DFT results

orthorhombic Nb4InC2 (space group Cmcm) by anisotropic Eliashberg theory in r²SCAN => anisotropic Migdal–Eliashberg critical temperature T_c (r²SCAN, SOC-corrected where applicable) 2.6 K
rhombohedral Zr8C5 (space group R-3m) by anisotropic Eliashberg theory in r²SCAN => anisotropic Migdal–Eliashberg critical temperature T_c (r²SCAN, SOC-corrected where applicable) 0.0 K